Calculated properties

MgAl₂Se₄ (P-42m) / DFT (r2SCAN) / unit cell volume (7 atoms): 177.1 Å³
HfZr₃O₈ (P1) / DFT (PBEsol) / unit cell volume: 133.8 Å³ / number of formula units Z: 1
Lu2Al2GaN5 (R-3m) / DFT (r2SCAN) / unit cell volume (hexagonal axes): 315.9 Å³ / number of formula units Z: 3 / volume per atom: 10.53 Å³
MgHgTe₂ (C2/m) / DFT (r2SCAN) / unit cell volume (8 atoms): 253.6 Å³
Na3BaNiBi5 (P4/nmm) / r2SCAN+rVV10 / unit cell volume: 571.2 Å³ / number of formula units Z: 2
In₂Al₂NP₃ (Amm2) / DFT (r2SCAN) / unit cell volume (16 atoms): 319.9 Å³ / volume per atom: 19.99 Å³
In₂Al₂N₃P (Cmm2) / DFT (PBEsol) / unit cell volume (Z = 2): 238.4 Å³ / volume per atom: 14.90 Å³
K₂CuLaCl₆ (Fm-3m) / DFT (PBEsol) / unit cell volume: 1118 Å³ / number of atoms in the cell: 40
Fe₂PtPdNi₂ (P4/mmm) / DFT (r2SCAN) / unit cell volume: 76.40 Å³ / number of atoms in the cell: 6
Mg₂CoNb₂O₈ (C2/c) / r2SCAN+U / unit cell volume: 576.2 Å³ / number of formula units Z: 4
Nb₆MoPd (Cmmm) / DFT (PBEsol) / unit cell volume (Z = 2): 269.4 Å³ / volume per atom: 16.84 Å³
Sc₄CSeS₂ (P-1) / PET-OMat-S (machine-learned potential) / unit cell volume: 276.1 Å³ / number of atoms in the cell: 16 / volume per atom: 17.26 Å³
CuSbS₃ (P2₁/c) / HSE06+D3 / unit cell volume: 407.2 Å³ / number of formula units Z: 4
LiCu₂AgCl₄ (I-4) / DFT (PBEsol) / unit cell volume (Z = 2): 331.2 Å³ / volume per atom: 20.70 Å³
ScInW₂O₈ (P-3m1) / hybrid DFT (HSE06) / unit cell volume: 223.8 Å³ / number of atoms in the cell: 12 / volume per atom: 18.65 Å³
thallium indium sulfide (TlInS₂) (I4cm) / DFT (r2SCAN) / unit cell volume: 418.6 Å³ / number of atoms in the cell: 16
CaPt₄Si₃ (P4/mmm) / DFT (r2SCAN) / unit cell volume: 132.5 Å³ / number of atoms in the cell: 8 / volume per atom: 16.56 Å³
LaBiIn2O6 (Imm2) / optB88-vdW / unit cell volume (Z = 2): 293.3 Å³
Ag2In2Se3S (Pm) / OFR2 / unit cell volume: 214.4 Å³ / number of formula units Z: 1
CsCr₂F₆ (Imma) / PBE+U / unit cell volume (Z = 4): 610.2 Å³ / volume per atom: 16.95 Å³
ZrSnO4 (I-4m2) / DFT (r2SCAN) / unit cell volume: 168.9 Å³ / number of formula units Z: 2
ZnHfO₃ (R3c) / SevenNet-0 (machine-learned potential) / unit cell volume (hexagonal axes): 354.9 Å³ / number of formula units Z: 6
AlBN2 (Pm) / r2SCAN+rVV10 / unit cell volume: 37.63 Å³ / number of atoms in the cell: 4
LaNiCu₂ (R3m) / PET-OMat-S (machine-learned potential) / unit cell volume (hexagonal axes): 217.9 Å³ / number of atoms in the cell: 12